First-principles data

r2SCAN predicts that Rb5AgO2Te (space group P4/mmm, tetragonal) has a ⟨ε_∞⟩ of 3.221 and a directionally averaged long-wavelength refractive index of 1.795.
r2SCAN+rVV10 gives FrCu2ICl2 (space group P21/m, monoclinic) a density-of-states mass of conduction electrons of 0.36 m_0, a 300 K effective density of conduction-band states N_C of 5.3e+18 cm^-3, an energy offset of the second conduction band from the first of 1.05 eV, an effective mass (holes) of 3.3 m_0, a m*_DOS,h of 3.9 m_0 and a VB effective density of states at 300 K of 1.9e+20 cm^-3.
Experimentally, EuO (Fm-3m) has a density of 8.25 g/cm³ (halite, calculated from molar volume). r2SCAN predicts that rock-salt europous oxide has a theoretical density of 8.68 g/cm^3, an E_hull (compound itself excluded from the hull) of -105 meV per atom, a cohesive energy of 5.54 eV/atom and a total density of states (TDOS) at E_F of 0.47 per eV per atom.
r2SCAN+U predicts that Co2(OH)3Br (space group C2/m) has a bulk modulus of 62 GPa.
HISS gives Y2MnRu3Si4 (space group C222, orthorhombic) (remark: doubtful) an E_mix (ref. YMn2Si2 and YRu2Si2, both I4/mmm) of 44.87 meV per atom.
r2SCAN+rVV10 predicts that BaCuPaSe4 (space group P21/m, monoclinic) has a calculated bandgap of 0.6 eV.
r2SCAN + SOC gives positive charge carriers (holes) in In2AlN3 (space group Cmc21, orthorhombic) a Seebeck coefficient α for a doping density of 1e+18/cm³ at 600 K of 748 uV/K, a Seebeck coefficient α for a doping density of 1e+19/cm³ at 600 K of 550 uV/K, a Seebeck coefficient α for a doping density of 1e+20/cm³ at 600 K of 354 uV/K and a Seebeck coefficient α for a doping density of 1e+21/cm³ at 600 K of 174 uV/K.
r2SCAN+rVV10 predicts that RbC6HO4Cl2·2H2O (space group P21/c) has a formation energy of -0.8 eV/atom.